Computed values

PtNi3O6 [R3], +1% biaxial strain in the (0001) plane by r2SCAN+rVV10 => magnetization M 0.0 Bohr magnetons per atom
Br4 Cs2 Ti1 [I4/mmm] by r2SCAN+U+rVV10 => magnetization M 0.0 Bohr magnetons per atom
TiGe2 (titanium digermanide) [P6222] by DFT-r2SCAN => magnetization M 0.0 Bohr magnetons per atom
ordered Sc0.1Al0.9N [P3m1] by DFT-r2SCAN => magnetization M 0.0 Bohr magnetons per atom
In10 Rb3 Sb7 [Cc] by r2SCAN+rVV10 => magnetization M 0.0 Bohr magnetons per atom
ordered MoFeGe0.5Si0.5 [Pmc21] by DFT-r2SCAN => magnetization M 0.0 Bohr magnetons per atom
Nb2ReCoB3 [Cmcm] by DFT-r2SCAN (remark: the magnetic order is undecided) => magnetization M 0.0 Bohr magnetons per atom
Cr1 La1 S3 [Pnma] by DFT-r2SCAN => magnetization M 0.0 Bohr magnetons per atom
VTe2 [P-3m1], +3.6% shear strain between [1-100] and [0001] by r2SCAN+SOC (remark: doubtful: the cells may be in different spin or electronic states, so their differences needn't come from the stated change) => magnetization M 0.4 Bohr magnetons per atom
Cd1 Li1 Ni4 [F-43m] by DFT-r2SCAN => magnetization M 0.3 Bohr magnetons per atom
KMoBr6 [C2/c] by r2SCAN+U+rVV10 => magnetization M 0.1 Bohr magnetons per atom
UPt2Ge2 [P4/nmm] by DFT-r2SCAN => magnetization M 0.0 Bohr magnetons per atom
O7 Pt3 Zn1 [P63] by DFT-r2SCAN => magnetization M 0.0 Bohr magnetons per atom
C1 Fe2 Ge1 Th1 [P4mm] by DFT-r2SCAN => magnetization M 0.0 Bohr magnetons per atom
Ge6 Si1 Ta10 [P-31m] by DFT-r2SCAN => magnetization M 0.0 Bohr magnetons per atom
Hf2 N4 Zr1 [Cmcm] by r2SCAN+rVV10 => magnetization M 0.0 Bohr magnetons per atom